{"compound": "trigonal BaSi2", "space_group": "P-3m1, trigonal", "method": "DFT-PBEsol", "cell volume V [Å³]": 73.31, "number of formula units Z": 1, "volume per atom [Å³]": 24.44}
{"compound": "orthorhombic BaCrHO2", "space_group": "Amm2, orthorhombic", "method": "DFT-r2SCAN", "cell volume V (Z = 8) [Å³]": 516.8}
{"compound": "tetragonal LuCuNO", "space_group": "P4/mmm, tetragonal", "method": "DFT-PBEsol", "cell volume V (Z = 1) [Å³]": 45.69}
{"compound": "tetragonal Mn5Co3Si2", "space_group": "I4_1md, tetragonal", "method": "r2SCAN+rVV10", "cell volume V (Z = 4) [Å³]": 475.2, "volume per atom [Å³]": 11.88}
{"compound": "monoclinic KNaLi2Be4P4", "space_group": "C2/m, monoclinic", "method": "PET-MAD-S 1.6 (machine-learned potential)", "cell volume V (24 atoms) [Å³]": 398.8}
{"compound": "cubic CoTi", "space_group": "Pm-3m, cubic", "method": "LAK", "remark": "doubtful", "cell volume V [Å³]": 28.23, "number of formula units Z": 1, "volume per atom [Å³]": 14.12}
{"compound": "tetragonal Zn4STe3", "space_group": "I-42m, tetragonal", "method": "DFT-r2SCAN", "cell volume V (16 atoms) [Å³]": 416.7}
{"compound": "rhombohedral TlTaCl6", "space_group": "R-3, rhombohedral", "method": "r2SCAN+rVV10", "cell volume V (hexagonal axes, 24 atoms) [Å³]": 625.2}
{"compound": "rhombohedral Ga5N2As3", "space_group": "R3m, rhombohedral", "method": "PET-OMat-S (machine-learned potential)", "cell volume V (hexagonal axes, 30 atoms) [Å³]": 560.0, "volume per atom [Å³]": 18.67}
{"compound": "c-HfO2", "method": "DFT-r2SCAN", "cell volume V [Å³]": 127.5, "number of formula units Z": 4}
{"compound": "orthorhombic TiHf2NbO8", "space_group": "Cmmm, orthorhombic", "method": "MACE-MPA-0 (machine-learned potential)", "cell volume V [Å³]": 292.7, "number of formula units Z": 2}
{"compound": "orthorhombic ReO2", "space_group": "Pbcn, orthorhombic", "method": "DFT-r2SCAN", "cell volume V [Å³]": 124.8, "number of formula units Z": 4}